Task: estimate the HSE12 result for tetragonal Ir5Ni (P4/mmm, No. 123).
Answer: cell volume 80.04 Å³ and number of formula units Z 1

Q: What does SCAN give for WRh3 (Pm-3m)?
A: The unit cell volume (4 atoms) is 55.68 Å³.

Task: estimate the r2SCAN+U result for triclinic Ca3Mg2Fe(CO3)6 (P-1, No. 2).
Answer: unit cell volume 322.5 Å³ and number of formula units Z 1

Q: What does SevenNet-0 (machine-learned potential) give for tetragonal Tl2HgSiSe4 (I-42m, No. 121)?
A: The unit cell volume (16 atoms) is 460.9 Å³.